At the r²SCAN level, Sr2Pt3Si5 (Ibam) shows an intermediate-to-maximum principal plasma frequency ratio of 0.90, a flat-surface absorptance averaged over the solar spectrum of 43 %, a daylight transmittance at a film thickness of 10 nm of 35 %, a −ε1/ε2 at 633 nm of 0.11, a reflectance (633 nm) of 50 % and a polarization contrast in reflectance at 633 nm of 6 points. According to r²SCAN, Ta6S (P-1) has an intermediate-to-maximum principal plasma frequency ratio of 0.88, a flat-surface absorptance averaged over the solar spectrum of 42 %, a daylight transmittance at a film thickness of 10 nm of 17 %, a −ε1/ε2 at 633 nm of 0.00, a reflectance (633 nm) of 57 % and a polarization contrast in reflectance at 633 nm of 3 points. According to r²SCAN, Zr32C31 (Pm-3m) has an intermediate-to-maximum principal plasma frequency ratio of 1, a flat-surface absorptance averaged over the solar spectrum of 52 %, a daylight transmittance at a film thickness of 10 nm of 31 %, a −ε1/ε2 at 633 nm of 0.00, a reflectance (633 nm) of 46 % and a polarization contrast in reflectance at 633 nm of 0 points. According to r²SCAN, FeCo2 (I4/mmm) has an intermediate-to-maximum principal plasma frequency ratio of 1, a flat-surface absorptance averaged over the solar spectrum of 35 %, a daylight transmittance at a film thickness of 10 nm of 30 %, a −ε1/ε2 at 633 nm of 0.28, a reflectance (633 nm) of 55 % and a polarization contrast in reflectance at 633 nm of 1 points. According to r²SCAN, Li2Cu5Zn5 (P3m1) has an intermediate-to-maximum principal plasma frequency ratio of 1, a flat-surface absorptance averaged over the solar spectrum of 17 %, a daylight transmittance at a film thickness of 10 nm of 49 %, a −ε1/ε2 at 532 nm of 1.84, a reflectance (532 nm) of 75 % and a polarization contrast in reflectance at 532 nm of 1 points.